calcium lead bromide (CaPbBr4) [P2/m, monoclinic] was studied in r2SCAN+rVV10, where its energy per unit area required to peel a layer from the bulk equals 10.2 meV/Å², its energy cost per atom of exfoliating a layer equals 55 meV per atom and its interlayer binding energy for an energetically more favourable stacking equals 10.6 meV/Å².
Within DFT-HSE06, C3Si2 [I41/amd] is found to have an enthalpy of formation of 0.7 eV per atom.
Mg at the Ca position in rocksalt calcium monosulfide [Fm-3m, cubic] (at the allowed chemical potentials that minimize its formation energy) was studied in r2SCAN with HSE06 band edges, where its formation energy (charge +2, Fermi level at VBM) equals 0.82 eV and its formation energy (charge 0, Fermi level at VBM) equals 0.34 eV.
Within r2SCAN+U, SmBiNi2O6 [R3] is found to have a mean Bader charge on samarium atoms of 2.23 e, a mean Bader charge on bismuth atoms of 2.50 e, a mean Bader charge on nickel atoms of 1.31 e and a mean Bader charge on oxygen atoms of -1.23 e.
Within r2SCAN+SOC, a neutral missing Ga atom (8-fold site) in Hf-Cu-Ga compound Hf3Cu6Ga5 [C2/m, monoclinic] (28-atom host supercell) is found to have an electronic density of states near the Fermi level (within about 0.4 eV) of 0.402 states/eV per atom.
Holes in Mg3V2O8 [Cmce] was studied in HSE06+SOC, where its thermopower at 600 K for a doping level of 1e+18 cm⁻³ equals 747 μV K⁻¹, its thermopower at 600 K for a doping level of 1e+19 cm⁻³ equals 548 μV K⁻¹, its thermopower at 600 K for a doping level of 1e+20 cm⁻³ equals 351 μV K⁻¹ and its thermopower at 600 K for a doping level of 1e+21 cm⁻³ equals 164 μV K⁻¹.
molybdenum nickel silicide (MoNi2Si2) [P4/mbm, tetragonal] was studied in DFT-PBEsol, where its wavenumber of the lowest-lying optical phonon at the Brillouin zone centre (negative if imaginary) equals 83.90 cm-1.
amorphous Ge87Si13 oxide was studied in r2SCAN+rVV10 (remark: a learned potential made the glass), where its density d equals 3.40 g/cm3.
Within DFT-r2SCAN, Y3Ni6Al2 [Im-3m] is found to have a λ of 0.29, a relative contribution of the three lowest phonon branches to λ of 7 %, a superconducting Tc of 0.00 K, a Tc^aniso of 0.00 K, a phonon-enhanced Sommerfeld coefficient of 17 mJ/(K² mol of formula units) and a N_↑(EF) + N_↓(EF) of 0.51 per eV per atom.
La2GeAs (101) [Cmcm, orthorhombic] was studied in DFT-r2SCAN, where its γ_surf equals 0.7 J/m2.
Within DFT-PBEsol, SnCd6S3Se4 [R3m, rhombohedral] (remark: doubtful) is found to have an electronic density of states near the Fermi level (within about 0.4 eV) of 0.119 states/eV per atom.
La(CN2)F [Cmcm, orthorhombic] was studied in DFT-HSE06, where its computed minimum direct band gap equals 3.95 eV and its computed E_gap with SO coupling equals 3.96 eV.
Within DFT-r2SCAN, yttrium aluminum nitride (Y6Al2N) [Fm-3m, cubic] is found to have an enthalpy of formation of -0.6 eV per atom.
Within r2SCAN shifted to the HSE06 gap, the K-Li-Tl-Bi compound KLi4TlBi2 [P4/mmm, tetragonal] is found to have a long-wavelength index of refraction of 5.27, an ε∞ of 27.7, an index of refraction n for 589 nm light of 2.36, a long-wavelength Δn of 0.391, a birefringence (λ = 589 nm) of 0.525 and a direct-transition absorption onset at α = 1 × 10⁴ cm⁻¹ of 0.60 eV.
Within DFT-r2SCAN, N on O's site next to Y on La's site in hexagonal La2O3 [P-3m1] (remark: the host may rearrange around N_O–Y_La(+2)) is found to have a metastable (2+/+) charge transition level above the VBM of 1.35 eV.
Ca on Al's site in YAl7N8 [Cm] was studied in the study of a defect (r2SCAN, along one configuration coordinate), where its full width at half maximum of the defect emission at 300 K equals 0.55 eV and its HR factor of the defect equals 11.1.